With r²SCAN, we obtain for rhombohedral Co₉Ti₂Zr (R3̄m, #166) a net magnetic moment of 10.78 μB/formula unit.

Calculations on monoclinic TaVO₄H (P2₁, #4) with r2SCAN+rVV10 yield a net magnetic moment of 0.00 μB/formula unit.

With r²SCAN, we obtain for trigonal ZrTiCH (P3m1, #156) a net magnetic moment of 0.00 μB/formula unit.

With r2SCAN+rVV10, we obtain for CaGa4O7 (C2/c) a net magnetic moment of 0.00 μB/formula unit.

Calculations on Mg8Nb7O23(SO4)N (Pm) with r2SCANh yield a net magnetic moment of 0.00 μB/formula unit.

With r2SCAN+D3(BJ), we obtain for VSe2 (R3m) (remark: other calculations of this phase find no net moment) a net magnetic moment of 1.00 μB/formula unit.

With r²SCAN, we obtain for orthorhombic AuMgCsTe₂ (Cmme, #67) a net magnetic moment of 0.00 μB/formula unit.

With r²SCAN, we obtain for hexagonal BaH₂ a net magnetic moment of 0.00 μB/formula unit.

With HSE06+D3, we obtain for orthorhombic Be₂TeSe (Pna2₁, #33) a net magnetic moment of 0.00 μB/formula unit.

With r2SCAN+rVV10, we obtain for cubic CoPS (P2₁3, #198) a net magnetic moment of 0.00 μB/formula unit.

With r²SCAN, we obtain for Hf6CoSb2 (P-62m) a net magnetic moment of 0.00 μB/formula unit.

Calculations on trigonal Bi₂VMn (P3̄m1, #164) with LDA (remark: another spin order may be lower) yield a net magnetic moment of 5.58 μB/formula unit.

Calculations on A15 SnNb₃ with r2SCAN+D3 yield a net magnetic moment of 0.53 μB/formula unit.

With r2SCAN+U, we obtain for orthorhombic V₂CuK₂O₈ (P2₁2₁2, #18) (remark: the magnetic order is undecided) a net magnetic moment of 1.00 μB/formula unit.

Calculations on cubic TiMg₆Se₈ (Fm3̄m, #225) with r2SCAN+rVV10 yield a net magnetic moment of 0.00 μB/formula unit.

Calculations on trigonal Nd₄O₅Te (P3̄m1, #164) with HSE06 (remark: 4f moments left out) yield a net magnetic moment of 0.00 μB/formula unit.

Calculations on orthorhombic UZrS₂Se₂ (Pmn2₁, #31) with HSE12s (remark: another spin order may be lower) yield a net magnetic moment of 2.00 μB/formula unit.

Calculations on MgRhPdSb (P4/nmm) with r²SCAN yield a net magnetic moment of 0.00 μB/formula unit.

Calculations on Li2Al3TaO8 (R-3m) with r²SCAN yield a net magnetic moment of 0.00 μB/formula unit.

Calculations on hexagonal PtNdSb (P6₃/mmc, #194) with r²SCAN (remark: 4f moments left out) yield a net magnetic moment of 0.00 μB/formula unit.

With r²SCAN, we obtain for tetragonal PtRh₃Ca₂As₄ (P4̄m2, #115) a net magnetic moment of 0.6 μB/formula unit.

With r²SCAN, we obtain for Mn4N3 (P4/mmm) a net magnetic moment of 0.04 μB/formula unit.

Calculations on hexagonal AgEuAs (P6₃/mmc, #194) with PBE yield a net magnetic moment of 7.00 μB/formula unit.

Calculations on Sm9Ga4 (I4/m) with r²SCAN (remark: 4f moments left out) yield a net magnetic moment of 0.00 μB/formula unit.